Calculations on monoclinic Al2Se5 (space group C2/m, No. 12) (-3% strain along [010], no Poisson relaxation) with r²SCAN+D3(BJ) (remark: doubtful) yield a lowest Γ-point phonon frequency excluding acoustic modes (imaginary reported as negative) of 10.11 cm⁻¹.
With HSE06, we obtain for rhombohedral B4PAsSb2 (space group R3m, No. 160) (uniaxial [11-20] strain of +1%) a lowest Γ-point phonon frequency excluding acoustic modes (imaginary reported as negative) of 83.86 cm⁻¹.
With LDA, we obtain for LiTaO2 (space group P63/mmc) a lowest Γ-point phonon frequency excluding acoustic modes (imaginary reported as negative) of 55.43 cm⁻¹, an orientationally averaged electronic relative permittivity εr,∞ of 7.725, a directionally averaged long-wavelength refractive index of 2.780 and a Δn (ne − no) of -1.153.
With PET-OMat-S (machine-learned potential), we obtain for tetragonal vanadium digermanide (VGe2) (space group I4/mmm, No. 139) a lowest Γ-point phonon frequency excluding acoustic modes (imaginary reported as negative) of 157.4 cm⁻¹.
With MACE-MPA-0 (machine-learned potential), we obtain for cubic ScCdPt4 (space group F-43m, No. 216) a lowest Γ-point phonon frequency excluding acoustic modes (imaginary reported as negative) of -40.30 cm⁻¹.
With PBEsol, we obtain for monoclinic Li3H3As2 (space group Pm, No. 6) a lowest Γ-point phonon frequency excluding acoustic modes (imaginary reported as negative) of -182.3 cm⁻¹, an orientationally averaged electronic relative permittivity εr,∞ of 5.281 and a directionally averaged long-wavelength refractive index of 2.298.
With PET-MAD-S 1.6 (machine-learned potential), we obtain for trigonal AgCaScF6 (space group P3, No. 143) a lowest Γ-point phonon frequency excluding acoustic modes (imaginary reported as negative) of 32.64 cm⁻¹.
With HSE06, we obtain for high-temperature tetragonal niobium oxyphosphate (biaxial ε∥ = -0.8%, (100) plane) a lowest Γ-point phonon frequency excluding acoustic modes (imaginary reported as negative) of 24.74 cm⁻¹.
Calculations on trigonal TiV2Rh9 (space group P-3m1, No. 164) with PBEsol yield a lowest Γ-point phonon frequency excluding acoustic modes (imaginary reported as negative) of 105.5 cm⁻¹.
With PBEsol, we obtain for cubic TiMnRhGe (space group F-43m, No. 216) (biaxial ε∥ = +0.8%, (001) plane) a lowest Γ-point phonon frequency excluding acoustic modes (imaginary reported as negative) of 209.2 cm⁻¹.
Calculations on CdCuOS (space group P4/nmm) (+1.5% biaxial strain in the (100) plane, other dimensions held) with r²SCAN yield a lowest Γ-point phonon frequency excluding acoustic modes (imaginary reported as negative) of 23.84 cm⁻¹.
Calculations on tetragonal Y2Zr2GeSi (space group P4mm, No. 99) with PET-OMat-S (machine-learned potential) yield a lowest Γ-point phonon frequency excluding acoustic modes (imaginary reported as negative) of 104.8 cm⁻¹.
Calculations on Ga7Sb5As2 (space group R3m) (at 1 GPa) with PET-OMAD-S+D3(BJ) (machine-learned potential) yield a lowest Γ-point phonon frequency excluding acoustic modes (imaginary reported as negative) of 24.59 cm⁻¹.
With PBEsol, we obtain for tetragonal Zr3NbPd2 (space group P4/mmm, No. 123) a lowest Γ-point phonon frequency excluding acoustic modes (imaginary reported as negative) of 68.70 cm⁻¹.
With HSE06, we obtain for tetragonal HfZrCo2As2 (space group P-4m2, No. 115) a lowest Γ-point phonon frequency excluding acoustic modes (imaginary reported as negative) of 124.3 cm⁻¹.
Calculations on monoclinic AuCuZn4 (space group C2/m, No. 12) with PET-OMat-S (machine-learned potential) yield a lowest Γ-point phonon frequency excluding acoustic modes (imaginary reported as negative) of 57.37 cm⁻¹.